Computed values

- Sc<sub>2</sub>MnVO<sub>6</sub> in #146: r2SCAN net magnetic moment 0.60 μB/atom
- ZnFe<sub>2</sub>F<sub>6</sub> in #14: r2SCAN+U net magnetic moment 0.00 μB/atom
- Ba3Fe2RuO9 in P-3m1: r2SCAN+U net magnetic moment 0.13 μB/atom
- ordered InSb<sub>0.25</sub>As<sub>0.75</sub> in #215: r2SCAN+rVV10 net magnetic moment 0.00 μB/atom
- NH4CrCl3 in Pnma: r2SCAN+rVV10 net magnetic moment 0.44 μB/atom
- Ru<sub>3</sub>CoPtNi in #99, in the Fe<sub>3</sub>CoPtNi lattice: WC net magnetic moment 0.22 μB/atom
- Zr<sub>4</sub>Cr in #87: r2SCAN net magnetic moment 0.00 μB/atom
- VIr in #65: r2SCAN net magnetic moment 0.00 μB/atom